Y-Ni-Be compound YNi3Be2 (P6/mmm, No. 191)
functional: r2SCAN meta-GGA
unscreened Drude plasma energy: 4.90 eV
smallest principal Drude plasma energy ħω_p: 3.63 eV
lowest plasmon excitation energy: 11.54 eV
localised surface plasmon Q factor (−ε1/ε2) for 633 nm light: 1.0
solar absorptance αs (opaque): 33 %
T_vis of a 10 nm film: 36 %

Rb4HgF7 (C2/m)
functional: r2SCAN meta-GGA
size of the spin moment per mercury atom with spin-orbit interaction included: 0.32 Bohr magnetons

TiCo4Ga (F-43m)
functional: DFT (PBEsol)
wavenumber of the lowest-lying optical phonon at the Brillouin zone centre (negative if imaginary): 36.48 1/cm

YAlGeO5 (Pbam, No. 55), 300 K
functional: r2SCAN meta-GGA
κ_lat (a axis): 9.3 W m-1 K-1
κph ∥ b: 11 W m-1 K-1
κph ∥ c: 12 W m-1 K-1

bismuth indium oxide (Bi3InO7) (C2221, No. 20)
functional: r2SCAN meta-GGA
pressure derivative of the band gap: 9.5 meV/GPa
theoretical slope of Eg versus the natural logarithm of volume: -1.12 eV
theoretical dE_g^dir/d ln V: -1.39 eV
inverse volume compressibility: 117 GPa

La-Y-Mg-Au compound LaY2MgAu4 (R-3m, No. 166)
functional: r2SCAN meta-GGA
theoretical Eg (with SOC): 0.00 eV

Nd-Fe-Al compound NdFe4Al8 (I4/mmm, No. 139)
functional: r2SCAN meta-GGA
reflectivity (450 nm): 48 %
reflectivity (550 nm): 48 %
reflectivity (633 nm): 53 %
reflectivity (650 nm): 53 %

BiCoTeO6 (P-31c, No. 163), 300 K
functional: r2SCAN+U
median phonon mean free path for heat conduction: 26 nm
median velocity of the phonons responsible for heat conduction: 2.4 km s⁻¹
κ-weighted median phonon relaxation time: 13 ps

manganese palladium oxide (MnPdO4) (P21/c, No. 14)
functional: r2SCAN+U
incompressibility: 219 GPa

Ti-Co-Al compound Ti5Co6Al (Immm, No. 71)
functional: r2SCAN meta-GGA
nearest-neighbour Ti–Co distance: 2.54 Å
nearest-neighbour Co–Al distance: 2.59 Å

magnesium metagermanate ilmenite
functional: r2SCANh
net magnetization: 0.0 μ_B/atom

Mn-Pt compound Mn2Pt3 (I4/mmm, No. 139)
functional: r2SCAN meta-GGA
remark: not the ground state
atomic volume: 15 A^3/atom

Fe-Co compound Fe5Co (Cmmm, No. 65), using the Fe5Ir cell parameters
functional: PET-OMat-S (machine-learned potential)
remark: without LO-TO splitting
highest optical phonon frequency at Γ: 257 1/cm

rubidium hafnium zirconium nitride (RbHf2Zr2N5) (R-3m, No. 166)
functional: r2SCAN+rVV10
net magnetization: 0.0 μ_B/atom

YVO4 (I41/amd), O vacancy
functional: DD-RSH-CAM
remark: further charges may be stable
ZPL (e⁻ capture at q = +2): 3.88 eV
mean phonon energy of the q → q − 1 electron-capture transition with q = +2: 65 meV
photoluminescence linewidth at 300 K for recombination of a conduction-band electron with the defect in charge state +2: 0.86 eV

Ga2AlBSb4 (P-42m, No. 111)
functional: HSE06 hybrid DFT
theoretical electronic band gap: 0.6 eV

C19H13ClN2O2 (P-1)
functional: r2SCAN+rVV10
theoretical electronic band gap: 1.3 eV

cordierite (Mg2Al4Si5O18), (110) surface, top layer half a plane of Al2Si2, then 4 O
functional: r2SCAN meta-GGA
E − E_VBM of occupied surface states: 1.22 eV
empty surface state depth below EC: 0.55 eV
tensile surface stress τ averaged over in-plane directions: 1.7 N/m

calcium lutetium rhenium oxide (Ca2LuReO6) (P21/c, No. 14)
functional: r2SCAN meta-GGA
calcium electric field gradient (Vzz): -2.25 ×10²¹ V/m²
Ca quadrupolar asymmetry parameter ηQ: 0.36
absolute value of eQV_zz/h at the calcium nucleus: 2.22 MHz
highest nuclear quadrupole resonance frequency of calcium: 0.470 MHz
lutetium electric field gradient (Vzz): -10.6 ×10²¹ V/m²
Lu quadrupolar asymmetry parameter ηQ: 0.65

Cr2ZrSbO8 (Cmmm, No. 65)
functional: r2SCAN+U
net magnetization: 0.4 μ_B/atom

lead titanium oxide (PbTi3O7) (P21/m, No. 11)
functional: r2SCAN meta-GGA
lead electric field gradient (Vzz): 15.4 ×10²¹ V/m²
Pb quadrupolar asymmetry parameter ηQ: 0.92

chromium(III) sulfate(10-14) slab (R-3, No. 148), top layer O, then CrO2, from the bulk band edges
functional: HSE06 hybrid DFT
valence band maximum below the vacuum level: 8.5 eV

Mg-Y-Au-Zn compound MgYAu2Zn2 (P-3m1, No. 164)
functional: WC
DOS within ~0.2 eV of EF: 0.449 states/eV per atom

ordered Sn0.5Ge0.5O2 (I-4m2, No. 119)
functional: SevenNet-l3i5 (machine-learned potential)
formation enthalpy: -1.5 eV atom⁻¹

ordered Hf0.5Zr0.5O2 (Pc, No. 7), scandium-gallium pair (Sc(Hf)–Ga(Hf)), chemically ordered alloy
functional: HSE06 hybrid DFT
remark: the host may rearrange around Ga_Hf–Sc_Hf(0)
binding energy of the complex (neutral pair from neutral constituents, isolated defects minus complex): 0.89 eV

YAg (110) [Pm-3m] deposited on LaYO3 (001) [Pnma]
functional: r2SCAN+rVV10
shortest interatomic distance across the interface: 2.15 Å

thallium rhodium bromide (Tl2RhBr6) (Fm-3m, No. 225)
functional: r2SCAN+rVV10
unscreened Drude plasma energy: 1.30 eV
lowest plasmon excitation energy: 12.38 eV
solar absorptance αs (opaque): 80 %
T_vis of a 10 nm film: 72 %
average interband ε₂ between 800 and 2500 nm: 1.6

Co (0001) in contact with YOF (0001) (rhombohedral oxyfluoride type)
functional: r2SCAN+rVV10
remark: this method failed a lab check: a work of adhesion's change between two substrates
work of separation W_sep: 0.53 J/m²
W_adh (upper limit 2 × metal surface energy): 0.53 J/m²
contact angle: 143 °

magnesium molybdenum indium oxide (Mg2MoInO6) (R3, No. 146), (0001) biaxial strain, ε = +2%
functional: MS1
theoretical electronic band gap: 0.0 eV

Ca2Rh3PdSn4 (P-4m2)
functional: r2SCAN meta-GGA
ε2^inter(0.5 eV): 108
ε2^inter(0.75 eV): 55
ε2^inter(1 eV): 33
ε2^inter(1.25 eV): 23
ε2^inter(1.5 eV): 14
ε2^inter(2 eV): 9.5

C4H10Cu2I2N2 (C2/c, No. 15)
functional: r2SCAN+rVV10
shear modulus of elasticity: 10.1 GPa
E-modulus: 25.2 GPa
Poisson's ratio (μ): 0.25
crystallographic density Dx: 3.39 g/cc
inverse volume compressibility: 13.9 GPa
universal anisotropy index A^U: 1.1

hafnium ditelluride (R-3m, No. 166)
functional: HSE06+D3(BJ)
atomic volume: 29 A^3/atom